Calculated properties

## TaVB4 (P6/mmm), 1 + 1 superlattice
PBEsol+DMFT results
linear specific heat coefficient γ: 6.972 mJ/(mol K²)

## tetragonal MgAg<sub>9</sub>Ga<sub>2</sub> (No. 123)
r2SCAN results
E<sub>hull</sub>: 25 meV per atom
cohesive energy per atom: 2.80 eV atom⁻¹
density of states at the Fermi level: 0.28 per eV per atom
γ<sub>bare</sub>: 7.8 mJ/(mol K²)
volumetric mass density: 9.18 g/cm^3

## rhombohedral SrIn<sub>12</sub>Bi<sub>6</sub> (No. 148)
r2SCAN+rVV10 results
E<sub>hull</sub>: 80 meV per atom
cohesive energy per atom: 2.64 eV atom⁻¹
density of states at the Fermi level: 0.47 per eV per atom
γ<sub>bare</sub>: 20.9 mJ/(mol K²)
volumetric mass density: 8.02 g/cm^3
E<sub>form</sub> (SOC): -0.066 eV atom⁻¹

## cubic MnRuIrAl (No. 216)
r2SCAN results
E<sub>hull</sub>: 0.0 meV per atom
cohesive energy per atom: 5.72 eV atom⁻¹
density of states at the Fermi level: 0.49 per eV per atom
γ<sub>bare</sub>: 4.60 mJ/(mol K²)
volumetric mass density: 11.61 g/cm^3
E<sub>form</sub> (SOC): -0.650 eV atom⁻¹

## trigonal Nb<sub>7</sub>S<sub>8</sub> (No. 156)
r2SCAN results
E<sub>hull</sub>: 54 meV per atom
cohesive energy per atom: 5.75 eV atom⁻¹
density of states at the Fermi level: 0.56 per eV per atom
γ<sub>bare</sub>: 20.0 mJ/(mol K²)
volumetric mass density: 5.93 g/cm^3

## triclinic Hf<sub>7</sub>TiO<sub>16</sub> (No. 1)
r2SCAN results
C<sub>V</sub>,m at 50 K: 65 J/(mol K)
C<sub>V</sub>,m at 100 K: 178 J/(mol K)
C<sub>V</sub>,m at 200 K: 350 J/(mol K)
C<sub>V</sub>,m at 298 K: 451 J/(mol K)
C<sub>V</sub>,m at 600 K: 552 J/(mol K)
C<sub>V</sub>,m at 1000 K: 581 J/(mol K)

## orthorhombic Hf<sub>2</sub>TiAlC<sub>4</sub> (No. 47)
PBEsol+DMFT results
linear specific heat coefficient γ: 7.280 mJ/(mol K²)

## La2Pd3Al4Si (P-4m2)
r2SCAN results
E<sub>hull</sub>: 91 meV per atom
cohesive energy per atom: 4.73 eV atom⁻¹
density of states at the Fermi level: 0.61 per eV per atom
γ<sub>bare</sub>: 14.4 mJ/(mol K²)
volumetric mass density: 6.20 g/cm^3

## Sr2MnGaO5 (Ima2)
r2SCAN+U results
lattice vibrational entropy at 50 K: 12.6 J/(mol K)
lattice vibrational entropy at 100 K: 51.3 J/(mol K)
lattice vibrational entropy at 200 K: 132.3 J/(mol K)
lattice vibrational entropy at 298 K: 198.9 J/(mol K)
lattice vibrational entropy at 600 K: 337.5 J/(mol K)
lattice vibrational entropy at 1000 K: 448.2 J/(mol K)

## monoclinic Tl<sub>2</sub>Sn<sub>2</sub>S<sub>3</sub> (No. 15)
r2SCAN+rVV10 results
lattice vibrational entropy at 50 K: 76.3 J/(mol K)
lattice vibrational entropy at 100 K: 151.9 J/(mol K)
lattice vibrational entropy at 200 K: 253.4 J/(mol K)
lattice vibrational entropy at 298 K: 318.5 J/(mol K)
lattice vibrational entropy at 600 K: 438.2 J/(mol K)
lattice vibrational entropy at 1000 K: 526.4 J/(mol K)

## hexagonal W<sub>2</sub>Fe<sub>3</sub>P(10-10) surface (No. 194), 8.2 Å slab
PBEsol+DMFT results
linear specific heat coefficient γ: 60.48 mJ/(mol K²)

## triclinic Y<sub>4</sub>CoAu (No. 2)
r2SCAN results
E<sub>hull</sub>: 68 meV per atom
cohesive energy per atom: 4.43 eV atom⁻¹
density of states at the Fermi level: 0.72 per eV per atom
γ<sub>bare</sub>: 10.26 mJ/(mol K²)
volumetric mass density: 6.51 g/cm^3
E<sub>form</sub> (SOC): -0.341 eV atom⁻¹

## 1T-TiTe<sub>2</sub>
PBEsol+DMFT results
linear specific heat coefficient γ: 3.792 mJ/(mol K²)

## monoclinic Li<sub>3</sub>Pu<sub>2</sub>HfSe<sub>6</sub> (No. 12)
r2SCAN results
E<sub>hull</sub>: 31 meV per atom
cohesive energy per atom: 4.39 eV atom⁻¹
density of states at the Fermi level: 0.55 per eV per atom
γ<sub>bare</sub>: 15.6 mJ/(mol K²)
volumetric mass density: 6.90 g/cm^3
E<sub>form</sub> (SOC): -1.636 eV atom⁻¹

## SrRhF6 (P-1)
r2SCAN results
lattice vibrational entropy at 50 K: 19.2 J/(mol K)
lattice vibrational entropy at 100 K: 61.6 J/(mol K)
lattice vibrational entropy at 200 K: 140.8 J/(mol K)
lattice vibrational entropy at 298 K: 202.4 J/(mol K)
lattice vibrational entropy at 600 K: 328.0 J/(mol K)
lattice vibrational entropy at 1000 K: 426.4 J/(mol K)

## GaB2N2P (I-4m2)
PBEsol results
softest optical mode frequency at q = 0 (negative if unstable): 220.5 cm^-1
mean linear expansion coefficient α at 300 K: 4.540 ×10⁻⁶ K⁻¹
basal-plane linear expansion coefficient α<sub>⊥</sub> at 300 K: 5.755 ×10⁻⁶ K⁻¹
linear thermal expansivity along c at 300 K: 2.112 ×10⁻⁶ K⁻¹
Gruneisen gamma at 300 K: 1.106
C<sub>p</sub> at 300 K: 90.90 J/(mol K)

## trigonal RbCaMn<sub>2</sub>Br<sub>8</sub> (No. 147)
r2SCAN+U+rVV10 results
E<sub>hull</sub>: 117 meV per atom
density of states at the Fermi level: 0.80 per eV per atom
γ<sub>bare</sub>: 22.6 mJ/(mol K²)
volumetric mass density: 3.74 g/cm^3

## YRuSn2 (Cmcm)
PBEsol+DMFT results
linear specific heat coefficient γ: 4.356 mJ/(mol K²)

## hexagonal Zr<sub>6</sub>Ru<sub>5</sub>Al<sub>7</sub> (No. 193)
r2SCAN results
E<sub>hull</sub>: 0.0 meV per atom
cohesive energy per atom: 5.79 eV atom⁻¹
density of states at the Fermi level: 0.62 per eV per atom
γ<sub>bare</sub>: 26.3 mJ/(mol K²)
volumetric mass density: 6.84 g/cm^3

## monoclinic Ag<sub>2</sub>HgGeSe<sub>3</sub>S (No. 8), temperature: 300
PET-OMAD, anharmonic (SCPH), at 300 K, on a structure that the potential relaxed and DFT didn't results
volume at 300 K from SCPH with a machine-learned potential: 25.02 A^3/atom
lattice vibrational entropy at T = 300 K (SCPH, ML force field): 345.6 J/(mol K)

## orthorhombic CoGaAl (No. 62)
r2SCAN results
E<sub>hull</sub>: 95 meV per atom
cohesive energy per atom: 3.98 eV atom⁻¹
density of states at the Fermi level: 0.44 per eV per atom
γ<sub>bare</sub>: 3.09 mJ/(mol K²)
volumetric mass density: 5.87 g/cm^3

## tetragonal Y<sub>2</sub>AgAu<sub>4</sub>Ga<sub>3</sub> (No. 115)
r2SCAN results
E<sub>hull</sub>: 70 meV per atom
cohesive energy per atom: 3.90 eV atom⁻¹
density of states at the Fermi level: 0.48 per eV per atom
γ<sub>bare</sub>: 11.4 mJ/(mol K²)
volumetric mass density: 10.66 g/cm^3
E<sub>form</sub> (SOC): -0.591 eV atom⁻¹

## triclinic Sc<sub>2</sub>Fe (No. 2)
r2SCAN+DMFT at 600 K with a fixed double counting results
minimum of the magnetic-ion character at the VBM and at the CBM (DMFT, 0 if gapless or if the gap is set by a wide band): 0.00 %
electronic heat capacity coefficient by DMFT: 8.4 mJ/(mol K²)

## hexagonal Nb<sub>2</sub>Mn<sub>3</sub>Ru (No. 194)
r2SCAN results
E<sub>hull</sub>: 0.0 meV per atom
cohesive energy per atom: 4.96 eV atom⁻¹
density of states at the Fermi level: 0.81 per eV per atom
γ<sub>bare</sub>: 11.40 mJ/(mol K²)
volumetric mass density: 8.46 g/cm^3

## Sc2SbSe (P4/mmm)
r2SCAN results
softest optical mode frequency at q = 0 (negative if unstable): 72.66 cm^-1
mean linear expansion coefficient α at 300 K: 14.09 ×10⁻⁶ K⁻¹
basal-plane linear expansion coefficient α<sub>⊥</sub> at 300 K: 14.20 ×10⁻⁶ K⁻¹
linear thermal expansivity along c at 300 K: 13.85 ×10⁻⁶ K⁻¹
Gruneisen gamma at 300 K: 1.872
C<sub>p</sub> at 300 K: 98.56 J/(mol K)

## tetragonal La<sub>5</sub>Rh<sub>2</sub>Sn (No. 140)
r2SCAN results
E<sub>hull</sub>: 22 meV per atom
cohesive energy per atom: 4.94 eV atom⁻¹
density of states at the Fermi level: 0.82 per eV per atom
γ<sub>bare</sub>: 15.44 mJ/(mol K²)
volumetric mass density: 7.26 g/cm^3
E<sub>form</sub> (SOC): -0.720 eV atom⁻¹

## SrGe2P2 (P42mc)
r2SCAN results
lattice vibrational entropy at 50 K: 19.5 J/(mol K)
lattice vibrational entropy at 100 K: 57.0 J/(mol K)
lattice vibrational entropy at 200 K: 118.5 J/(mol K)
lattice vibrational entropy at 298 K: 162.0 J/(mol K)
lattice vibrational entropy at 600 K: 245.0 J/(mol K)
lattice vibrational entropy at 1000 K: 308.0 J/(mol K)

## tetragonal V<sub>3</sub>Nb (No. 123), same cell size and shape as V<sub>3</sub>W
PBEsol+DMFT results
linear specific heat coefficient γ: 21.348 mJ/(mol K²)
measured: unstrained Nb0.25V0.75 (alloy, Im-3m): Sommerfeld coefficient 8.8 mJ/(mol K²)

## rhombohedral ZrTi<sub>3</sub>Se<sub>8</sub> (No. 166)
r2SCAN+rVV10 results
E<sub>hull</sub>: 26 meV per atom
cohesive energy per atom: 4.87 eV atom⁻¹
density of states at the Fermi level: 0.09 per eV per atom
γ<sub>bare</sub>: 2.6 mJ/(mol K²)
volumetric mass density: 5.07 g/cm^3

## trigonal B<sub>3</sub>As<sub>2</sub>Sb (No. 156)
r2SCAN results
softest optical mode frequency at q = 0 (negative if unstable): 103.1 cm^-1
mean linear expansion coefficient α at 300 K: 4.434 ×10⁻⁶ K⁻¹
basal-plane linear expansion coefficient α<sub>⊥</sub> at 300 K: 4.590 ×10⁻⁶ K⁻¹
linear thermal expansivity along c at 300 K: 4.122 ×10⁻⁶ K⁻¹
Gruneisen gamma at 300 K: 0.861
C<sub>p</sub> at 300 K: 106.74 J/(mol K)

## orthorhombic Sr<sub>3</sub>AgIn (No. 63)
r2SCAN results
E<sub>hull</sub>: 63 meV per atom
cohesive energy per atom: 2.44 eV atom⁻¹
density of states at the Fermi level: 0.75 per eV per atom
γ<sub>bare</sub>: 8.80 mJ/(mol K²)
volumetric mass density: 4.42 g/cm^3

## rhombohedral Mg<sub>2</sub>RhAl<sub>3</sub> (No. 166), external pressure of 10 GPa
PBEsol+DMFT results
linear specific heat coefficient γ: 4.068 mJ/(mol K²)